## Bi3AsTe3 (P21/m)
r2SCAN+rVV10 results
distance between the nearest bismuth and arsenic atoms: 2.87 Å
distance between the nearest bismuth and tellurium atoms: 2.95 Å

## La3Cu4Au2 (C2/m)
DFT-r2SCAN results
La 5d PDOS per atom integrated over occupied states: 2.3
normalized first moment of the occupied La 5d projected density of states about EF: -2.41 eV
La 4f PDOS per atom integrated over occupied states: 0.2
normalized first moment of the occupied La 4f projected density of states about EF: -2.08 eV
Cu 3d PDOS per atom integrated over occupied states: 9.7
normalized first moment of the occupied Cu 3d projected density of states about EF: -2.98 eV